| crystal | space group | functional | calculated smallest direct band-gap energy E_g,dir [eV] | calculated energy gap including spin-orbit interaction [eV] |
|---|---|---|---|---|
| Sr2BeSi2O7 | P-421m | HSE06 hybrid DFT | 7.00 | 6.80 |